First-principles data

According to r²SCAN, Au3Zn2 (space group Fdd2) has an ε2 at 3 eV excluding the intraband (Drude) term of 9.3 and an ε2 at 5 eV excluding the intraband (Drude) term of 4.0.
According to r²SCAN, CaV2O6 (space group C2/m) has an electron effective mass along b of 4.2 m0, an electron effective mass in a direction tilted 29 degrees from the perpendicular to the ab plane of 14 m0 and a conduction-band effective mass at 29° from the a axis of 39 m0.